First-principles data

Q: What does r2SCAN+rVV10 give for C<sub>12</sub>H<sub>16</sub>GaNO<sub>5</sub>W (P-1, no. 2)?
A: The energy above the hull (EAH) is 319 meV/atom, the atomization energy per atom is 4.75 eV/atom, the ρ<sub>calc</sub> is 2.26 g/cm3 and the formation energy with SOC is -0.292 eV/atom.

Task: estimate the r²SCAN result for Co2Fe2ErB (Cmm2).
Answer: heat of formation -0.23 eV/atom

Q: What does HSE06 with spin–orbit coupling give for Ca<sub>2</sub>Ge (Pnma, no. 62)?
A: The intrinsic Seebeck coefficient at 600 K with DOS scattering is -341 uV/K and the intrinsic Seebeck coefficient at 900 K with DOS scattering is -203 uV/K.

Q: What does r²SCAN give for WSb<sub>2</sub>O<sub>6</sub> (P2<sub>1</sub>, no. 4)?
A: The mean W on-site force constant is 696 N/m, the mean Sb on-site force constant is 273 N/m and the mean O on-site force constant is 227 N/m.

Q: What does r2SCAN+U give for Ce<sub>2</sub>Ge<sub>3</sub>O<sub>9</sub> (P-1, no. 2)?
A: The net magnetization is 0.14 μ_B/atom.

Q: What does r2SCAN with the coupling to phonons give for Y<sub>8</sub>As<sub>4</sub>S<sub>3</sub> (C2/m, no. 12)?
A: The electronic specific heat coefficient γ calculated with r2SCAN is 23.97 mJ/(mol K²).

Q: What does RS-DDH give for β-Ga<sub>2</sub>O<sub>3</sub>?
A: The theoretical VBM–CBM gap is 4.77 eV.
When it is measured, the band gap is 4.8 eV (β, 298 K).

Task: estimate the r²SCAN result for a (011)-oriented surface of MgCrO<sub>4</sub> (Cmcm, no. 63) (outermost layer 4 O, subsurface Cr).
Answer: occupied surface-state level above the bulk VBM 0.62 eV and half the trace of the surface stress tensor (tensile positive) 0.3 N/m

Q: What does r²SCAN give for Zr<sub>3</sub>CoAu<sub>5</sub>Al<sub>3</sub> (Imm2, no. 44) (remark: without LO-TO splitting)?
A: The highest Γ-point phonon frequency is 279 cm⁻¹.

Q: What does r²SCAN give for MgGaF<sub>5</sub> (C222<sub>1</sub>, no. 20)?
A: The m<sub>e</sub>* along c is 0.56 m0, the electron effective mass m<sub>e</sub>* along the b direction is 0.56 m0 and the electron mass parallel to the a-axis is 0.60 m0.

Q: What does HSE give for Ga2ZnSeSTe2 (P1) (biaxially strained by -2% in the (100) plane)?
A: The theoretical smallest valence-to-conduction band gap at the same k-point is 2.190 eV.

Q: What does vdW-DF3-opt2 give for B19′ NiTi?
A: The theoretical VBM–CBM gap is 0.00 eV.
In the lab, it shows a band gap of 0 eV (martensite, metallic, no gap).

Q: What does r²SCAN give for the (La_Si + Si_La) defect complex in La<sub>10</sub>Si<sub>8</sub>O<sub>3</sub> (P6/mmm, no. 191) (charge: 0) (remark: ends as another defect, in which an exchanged atom lies far from the site that it was given)?
A: The energy cost of swapping two nearby atoms is 4.00 eV.

Task: estimate the r2SCAN+rVV10 result for a (10-11)-oriented surface of Sb<sub>3</sub>Se<sub>4</sub> (R-3m, no. 166) (outermost layer Sb, subsurface Se, Se, Sb and Se).
Answer: WF 4.33 eV

Q: What does r2SCAN+U give for ZrV<sub>2</sub>O<sub>6</sub> (Cm, no. 8) (remark: without LO-TO splitting)?
A: The highest Γ-point phonon frequency is 820 cm⁻¹.

Task: estimate the r2SCAN+U+rVV10 shifted to the HSE06 gap result for CsMnIn<sub>2</sub>Cl<sub>5</sub> (I4/mcm, no. 140).
Answer: energy at which direct absorption first reaches 1 per micrometre 3.38 eV, theoretical excess of the optical onset over the energy gap 0.04 eV, energy at which direct absorption first reaches 10 per micrometre 4.13 eV, α<sub>direct</sub> at λ = 589 nm 0.00 per μm and ideal solar conversion efficiency of a 0.5 micron thick PV cell without phonon-assisted absorption 1.8 %

Task: estimate the DFT-LDA result for chalcopyrite Ga2AsP (I-42d).
Answer: heat of formation -0.35 eV/atom

Task: estimate the HSE result for Ba<sub>2</sub>TiSe<sub>4</sub> (P2<sub>1</sub>/m, no. 11).
Answer: ε<sub>∞</sub> 5.41, refraction index 2.33, Δn 0.082, reflectivity below the band gap 0.159 and electronic polarizability α<sub>e</sub> 30.8 Å³ per formula unit

Q: What does HSE give for YbNb<sub>2</sub>O<sub>6</sub> (C2/m, no. 12)?
A: The theoretical VBM–CBM gap is 0.76 eV.

Task: estimate the r2SCAN with spin–orbit coupling result for CB electrons in C<sub>2</sub>H<sub>3</sub>CuN<sub>4</sub> (P2<sub>1</sub>/c, no. 14).
Answer: thermoelectric power (TEP) at 600 K with doping of 1e+18 per cubic centimetre -686 uV/K, thermoelectric power (TEP) at 600 K with doping of 1e+19 per cubic centimetre -487 uV/K, thermoelectric power (TEP) at 600 K with doping of 1e+20 per cubic centimetre -290 uV/K and thermoelectric power (TEP) at 600 K with doping of 1e+21 per cubic centimetre -103 uV/K

Task: estimate the GAM result for Sb<sub>2</sub>Al<sub>3</sub>P<sub>5</sub> (I-4m2, no. 119) (under 3 GPa pressure) (remark: without LO-TO splitting).
Answer: highest Γ-point phonon frequency 468 cm⁻¹

Q: What does r2SCAN+rVV10 give for AuSeO<sub>4</sub> (P-1, no. 2) (T = 300 K)?
A: The percentage ratio of third-order to harmonic forces under classical thermal sampling is 17.

Task: estimate the r²SCAN result for Sr<sub>2</sub>Mg<sub>5</sub>In<sub>3</sub> (Ibam, no. 72).
Answer: plasma frequency ω<sub>p</sub> 3.33 eV, rms electron group velocity at E<sub>F</sub> 4.91 ×10⁵ m/s, bulk resistivity × electron mean free path 23.4 ×10⁻¹⁶ Ω m², minimum plasma energy ħω_p 2.84 eV, Drude plasma energy (maximum over directions) 3.59 eV and resistivity × MFP along the best axis 20.9 ×10⁻¹⁶ Ω m²

Q: What does r2SCAN+U and HSE06 give for CrZrTaO<sub>6</sub> (P4<sub>2</sub>nm, no. 102)?
A: The highest polar LO phonon frequency is 803 cm⁻¹.

Task: estimate the r2SCAN+rVV10 result for Cu2SO4 (Fddd).
Answer: S quadrupolar coupling magnitude 1.92 MHz, highest ν<sub>NQR</sub>(S) 0.964 MHz, principal EFG component V<sub>zz</sub> at the O site 14.0 ×10²¹ V/m², (V<sub>xx</sub> − V<sub>yy</sub>)/V<sub>zz</sub> at the O site 0.33, O quadrupolar coupling magnitude 8.67 MHz and highest ν<sub>NQR</sub>(O) 2.55 MHz

Task: estimate the HSE result for AgF3 (P6122).
Answer: theoretical direct gap E<sub>g</sub>^dir 2.29 eV and theoretical band-gap energy (incl. SOC) 2.04 eV

Task: estimate the r²SCAN result for YBiSiO5 (Pbca).
Answer: bulk modulus of elasticity 119 GPa

Task: estimate the r²SCAN result for YScZr2Sb2 (I4mm).
Answer: ρλ along the worst axis 26.0 ×10⁻¹⁶ Ω m² and transport spin polarisation 21 %

Task: estimate the HSE06+D3 result for dolomite CaMg(CO<sub>3</sub>)<sub>2</sub> (R-3, no. 148).
Answer: theoretical direct gap E<sub>g</sub>^dir 7.75 eV

Task: estimate the r²SCAN result for Nb<sub>4</sub>Ni<sub>5</sub>Sn<sub>5</sub> (I-4, no. 82).
Answer: hole effective mass m<sub>h</sub>* in the (001) plane 5.0 m0 and m<sub>h</sub>* along c 1.1 m0

Task: estimate the DD-RSH-CAM result for an O vacancy (V<sub>O</sub>) in Lu(SeO<sub>3</sub>)F (P2<sub>1</sub>/m, no. 11) (reduced coordinates (0.08, 0.25, 0.47), position 2e).
Answer: (2+/+) defect level above the top of the valence band 2.50 eV, (2+/+) defect level below the bottom of the conduction band 4.99 eV, (+/0) defect level above the top of the valence band 3.37 eV and (+/0) defect level below the bottom of the conduction band 4.12 eV

Task: estimate the r2SCAN+rVV10 result for Cs<sub>2</sub>SrSnBr<sub>6</sub> (P4/mmm, no. 123).
Answer: hole effective mass m<sub>h</sub>* in the (001) plane 0.12 m0 and m<sub>h</sub>* along c 1.3 m0